Simulation summary

formula	space group	system	theory	remark	result
Cl5OReTl2	I4mm, No. 107	-	r2SCAN+rVV10	-	V_zz at the O nucleus -7.06 ×10²¹ V/m²; O quadrupolar asymmetry parameter η_Q 0.00; unsigned quadrupole coupling constant (QCC) of O 4.37 MHz; highest ν_NQR(O) 1.31 MHz
Ga3Nb2Pd	P63/mmc, No. 194	-	r²SCAN	-	Nb-4d N(E_F) per eV per Nb atom 0.53; Pd-4d N(E_F) per eV per Pd atom 0.17; Ga-4s N(E_F) per eV per Ga atom 0.008; Ga-4p N(E_F) per eV per Ga atom 0.094
CoPd2Ta	Amm2, No. 38	-	r²SCAN	-	density of electronic states at ε_F 0.51 per eV per atom
CoO6PSb	P-1, No. 2	-	r2SCAN+U+rVV10	-	mass per unit volume 5.04 g/cm³; energy relative to competing phases 116 meV per atom
inverse trirutile Cr2O6W	P42/mnm, No. 136	(1 0 0) face, terminated by 3 O, with Cr2W beneath, from the bulk band edges	r2SCAN+U	-	valence band maximum below the vacuum level 7.50 eV
Sc in place of Ti at the interface of C54-TiSi2(311) on Si(111)	-	1.3×10¹⁴ per cm²	r²SCAN	the contact is strongly strained; an idealized interface; this method failed its lab check	impurity segregation energy at the interface with respect to bulk TiSi2 (C54) -0.62 eV
fluorite calcium difluoride	-	Na substitutional on Ca complexed with an Y substitutional on Ca (Na_{Ca}–Y_{Ca})	HSE06	shallow levels aren't counted	highest stable charge state 1 e
Mg12Sn7Sr2	P-3, No. 147	-	r²SCAN	-	C11 92.1 GPa; C12 23.2 GPa; C13 22.3 GPa; C33 80.0 GPa; C44 23.6 GPa; C14 -1.2 GPa
AgO6V2	C2/c, No. 15	-	r²SCAN	-	electron band mass 7.70 m_e
Co3Ga	Fm-3m, No. 225	-	HSE06	-	theoretical energy band gap 0.00 eV
BeS(110)/polar orthorhombic ZrO2(100) junction	-	-	r2SCAN+rVV10	-	work of separation 0.759 J m⁻²; d_min (film–substrate) 1.60 angstrom; interface dipole 0.565 eV
Al2SrTe4	I422, No. 97	evaluated at temperature T = 600 K	r2SCAN+rVV10	-	frequency at 50% cumulative lattice thermal conductivity 41 cm⁻¹; frequency at 90% cumulative lattice thermal conductivity 302 cm⁻¹
Sc4Pt3Ag	R-3m	-	r²SCAN	-	(ρλ)_max (worst transport axis) 13.2 ×10⁻¹⁶ Ω m²
Ge3O8Si	P3221, No. 154	-	G0W0 from r2SCAN, before the exciton	-	theoretical G0W0 band gap without excitonic effects 7.32 eV
CaTeO4	P21/c	-	r²SCAN	-	G-modulus 68.5 GPa; Young modulus 171 GPa; Poisson's ratio 0.25; mass per unit volume 4.98 g/cm³; bulk modulus 102 GPa; universal anisotropic index 3.7
F4KOOs	C2/m, No. 12	-	r²SCAN	-	spacing between the uppermost valence band and the next one of like spin 0.03 eV
BiDyNi	F-43m, No. 216	-	r²SCAN	signs depend on the cell's orientation	r41 (electronic contribution) 8.44 pm/V
Cu2CdGeTe2S2	Fmm2	-	r²SCAN	-	energy above the ground-state hull 64 meV per atom; atomisation energy per atom 3.22 eV per atom; mass per unit volume 5.47 g/cm³; formation energy per atom including spin-orbit coupling -0.318 eV per atom
AlCo3Fe2	C2/m, No. 12	-	PBEsol+DMFT	-	largest long-lived d-shell local moment in the paramagnetic state 2.057 μB; highest instantaneous on-site magnetic moment of the d electrons 2.456 μB
SbSeTl	Cm, No. 8	-	HSE06	-	theoretical energy band gap 0.35 eV
Ca2O8SnTi2	C2/m, No. 12	+1.5% strain applied along the [001] axis	HSE06	-	theoretical smallest valence-to-conduction band gap at the same k-point 4.838 eV; directional harmonic mean hole mass ⟨1/m_h*⟩⁻¹ 2.472 m_e; strain-induced change in total energy 1.833 meV per atom; uniaxial tensile stress (negative in compression) 3.065 GPa
Zr2O(AsO4)2	C2/m	-	r²SCAN	-	energy separation ΔE to the next valence band 0.01 eV
dicopper sulfide	Pnma, No. 62	-	r2SCAN shifted to the HSE06 gap	-	static index of refraction (electronic only) 3.18; ε_∞ 10.1; index of refraction n for 589 nm light 3.94; long-wavelength Δn 0.241; refractive-index anisotropy at 589 nm 0.544; energy at which direct absorption first reaches 1 per micrometre 1.77 eV
orthorhombic barium metasilicate	-	biaxially strained by -3.6% in the (100) plane	HSE06	-	theoretical energy band gap 6.53 eV